Simulation summary

Na2Nb3B10 (space group R-3m)
functional: DFT-PBE
total magnetic moment: 0.00 μB per formula unit

strontium thiogallate (space group Cccm)
functional: DFT-r2SCAN
magnetic moment: 0.00 μB/formula unit

CsMnSb (space group P4/nmm)
functional: DFT (LDA)
magnetic moment per formula unit: 0.00 μB

MnAlSi (space group C2/c)
functional: DFT-r2SCAN
magnetic moment per formula unit: 0.00 μB

L10 PdFe (space group P4/mmm)
functional: revPBE
net moment per formula unit: 3.25 μB

HgAs2O6 (space group P-31m)
functional: DFT-HSE06
total magnetic moment per formula unit: 0.00 μB

Ca7BeMn8Te8O48 (space group P3)
functional: r²SCAN+U
remark: the magnetic order is undecided
net moment: 0.00 μB/formula unit

MgSi2C2 (space group R-3m)
functional: DFT-HSE06
net magnetic moment: 0.00 μB/formula unit